First-principles data

PET-OMAD-S (machine-learned potential) gives CdPbSn2S3Se in Pm a unit cell volume (Z = 1) of 191.0 Å³ and a volume per atom of 23.88 Å³.

SevenNet-l3i5 (machine-learned potential) predicts that GdZnGa in P63/mmc has a unit cell volume of 125.7 Å³ and a number of formula units Z of 2.

r2SCAN+rVV10 gives orthorhombic perovskite samarium ferrite a volume of the conventional unit cell of 230.6 Å³, a number of formula units Z of 4 and a volume per atom of 11.53 Å³.

PET-OMat-S (machine-learned potential) predicts that In4NSb3 in Pmm2 has a cell volume V of 241.5 Å³ and a number of formula units Z of 1.